Calculated properties

We ran r2SCAN meta-GGA on Ga3In3Co4Mn2 (I4/mmm) (remark: doubtful) and found that its volume of the conventional unit cell is 345.8 Å³ and its number of formula units Z is 2. When AlIn2B3P3Sb3 (P31m) is calculated with HSE03, the volume of the conventional unit cell is 250.5 Å³ and the number of formula units Z is 1. When Cs2Pt3Se4 (Fmmm) is calculated with HSEsol, the volume of the conventional unit cell (Z = 4) is 1038 Å³. We ran HSE06 hybrid DFT on Al2BeZn5Cu2Se4S6 (C222) and found that its volume of the conventional unit cell (Z = 2) is 801.2 Å³ and its volume per atom is 20.03 Å³. When 2H-molybdenum diselenide is calculated with rev-vdW-DF2, the volume of the conventional unit cell (Z = 2) is 123.1 Å³. When CuAg2Co2 (R3m) is calculated with SevenNet-l3i5 (machine-learned potential), the volume of the conventional unit cell (hexagonal axes, 15 atoms) is 211.8 Å³. When SnV3C (Cmcm) is calculated with DFT (PBEsol), the volume of the conventional unit cell is 265.8 Å³ and the number of atoms in the cell is 20. When ordered SnS0.5Te0.5 (P4/mmm) is calculated with PBEsol+U, the volume of the conventional unit cell (4 atoms) is 110.8 Å³. When Ga3ZnCa (I-4m2) is calculated with WC, the volume of the conventional unit cell (Z = 2) is 189.0 Å³. When GaAuCu2S4 (I-42m) is calculated with r2SCAN meta-GGA, the volume of the conventional unit cell is 305.5 Å³ and the number of formula units Z is 2. When Li2TiN2 (P42/nnm) is calculated with HSE06 hybrid DFT, the volume of the conventional unit cell (Z = 2) is 95.30 Å³. When LuAP (Imma) is calculated with SevenNet-0 (machine-learned potential), the volume of the conventional unit cell is 202.4 Å³ and the number of atoms in the cell is 20. We ran MEAM (force field) on Al6NiTi3 (Amm2) and found that its volume of the conventional unit cell (Z = 2) is 313.7 Å³. We ran rev-vdW-DF2 on Ge2NI (Pmn2_1) and found that its volume of the conventional unit cell is 186.5 Å³ and its number of formula units Z is 2. We ran r2SCAN+D3(BJ) on BiNS2Cl6 (Immm) and found that its volume of the conventional unit cell (Z = 2) is 522.3 Å³. We ran DFT (PBEsol) on RhPtAl2 (C2/m) and found that its volume of the conventional unit cell is 114.0 Å³ and its number of atoms in the cell is 8. We ran PET-OMat-S (machine-learned potential) on AlNi2Pd (P4/mmm) and found that its volume of the conventional unit cell is 49.98 Å³, its number of formula units Z is 1 and its volume per atom is 12.49 Å³. When Ta2V3Mn (R-3m) is calculated with HSE06 hybrid DFT, the volume of the conventional unit cell (hexagonal axes, Z = 3) is 257.2 Å³. When rock-salt chromium nitride (Fm-3m) is calculated with MACE-MPA-0 (machine-learned potential) (remark: not the ground state), the volume of the conventional unit cell is 69.22 Å³ and the number of atoms in the cell is 8. When Ga2BiS4 (P4/nnc) is calculated with r2SCAN meta-GGA, the volume of the conventional unit cell (28 atoms) is 698.6 Å³ and the volume per atom is 24.95 Å³. We ran r2SCAN meta-GGA on Al4AuSc5 (P4/mmm) and found that its volume of the conventional unit cell is 192.7 Å³ and its number of formula units Z is 1. We ran DFT (PBE) on Zr3HfO8 (P-4m2) and found that its volume of the conventional unit cell is 138.1 Å³ and its number of formula units Z is 1. We ran r2SCAN meta-GGA on Heusler SnAg2Li (Fm-3m) and found that its volume of the conventional unit cell is 289.9 Å³, its number of atoms in the cell is 16 and its volume per atom is 18.12 Å³. When Si4GeC3 (P-43m) is calculated with PET-OMat-S (machine-learned potential), the volume of the conventional unit cell is 102.9 Å³, the number of formula units Z is 1 and the volume per atom is 12.86 Å³.